Simulation summary

r²SCAN gives Ca$_3$Cu$_2$Ga$_3$ (Cmcm) a conventional cell volume (Z = 4) of 671.4 Å³.

GGA-PBE predicts that CaIn$_2$PSb (P6$_3$mc) has a conventional cell volume of 289.9 Å³ and a number of atoms in the cell of 10.

r²SCAN+U predicts that CrO$_2$ (Pbcn) has a unit cell volume of 112.4 Å³ and a number of atoms in the cell of 12.

r²SCAN gives AgTi$_4$Zn (P4/mmm) a volume of the unit cell of 99.46 Å³ and a number of formula units Z of 1.